## C9H13Cl2NO2 [P21]
r2SCAN+rVV10 results
NN C–H separation: 1.09 Å
NN C–O separation: 1.21 Å
NN C–N separation: 1.34 Å
C–C nearest-neighbor distance: 1.49 Å
NN C–Cl separation: 1.78 Å

## copper zirconium telluride CuZrTe2 [P21/m]
r2SCAN+rVV10 results
NN Cu–Te separation: 2.59 Å
NN Zr–Te separation: 2.88 Å

## C14H11ClN4O2S [P-1]
r2SCAN+rVV10 results
NN H–N separation: 1.01 Å
NN C–H separation: 1.08 Å
NN C–N separation: 1.31 Å
C–C nearest-neighbor distance: 1.37 Å
NN O–S separation: 1.44 Å
NN C–Cl separation: 1.73 Å

## Mg8PdCu2 intermetallic [Immm]
r²SCAN results
NN Mg–Cu separation: 2.77 Å
NN Mg–Pd separation: 2.83 Å

## CeSbOSe2 [P21/m]
r²SCAN results
NN Ce–O separation: 2.36 Å
NN Sb–Se separation: 2.58 Å

## SrPt2P3 [P21/c]
r²SCAN results
P–P nearest-neighbor distance: 2.21 Å
NN Pt–P separation: 2.31 Å
NN Sr–P separation: 2.99 Å

## Sc8CP3Te3 [R-3m]
r²SCAN results
NN Sc–C separation: 2.32 Å
NN Sc–P separation: 2.57 Å
NN Sc–Te separation: 2.96 Å

## Ca2Ni12Cu5 intermetallic [R-3m]
r²SCAN results
Cu–Cu nearest-neighbor distance: 2.35 Å
NN Ni–Cu separation: 2.36 Å
Ni–Ni nearest-neighbor distance: 2.39 Å
NN Ca–Cu separation: 2.95 Å

## Sc12Fe6Al intermetallic [Im-3]
r²SCAN results
Fe–Fe nearest-neighbor distance: 2.15 Å
NN Sc–Fe separation: 2.55 Å
NN Sc–Al separation: 3.16 Å

## CaLu2O4 [Fd-3m]
r²SCAN results
NN Lu–O separation: 2.23 Å
NN Ca–O separation: 2.27 Å

## YPd9Ag2 intermetallic [P4/mmm]
r²SCAN results
NN Pd–Ag separation: 2.78 Å
Pd–Pd nearest-neighbor distance: 2.79 Å
NN Y–Pd separation: 2.84 Å

## MnNi2Pt6 intermetallic [C2/m]
r²SCAN results
NN Mn–Pt separation: 2.61 Å
NN Ni–Pt separation: 2.65 Å

## La4SiBiN [Cmcm]
r2SCAN+rVV10 results
NN La–N separation: 2.38 Å
NN La–Si separation: 3.13 Å
NN La–Bi separation: 3.36 Å

## chromium aluminum carbide [R3m]
r²SCAN results
NN Cr–C separation: 1.97 Å
NN Cr–Al separation: 2.67 Å

## cobalt silicide Co5Si3 [P63/mcm]
r²SCAN results
NN Co–Si separation: 2.27 Å
Co–Co nearest-neighbor distance: 2.31 Å

## calcium manganite [R-3]
r2SCAN+U results
NN Mn–O separation: 1.92 Å
NN Ca–O separation: 2.23 Å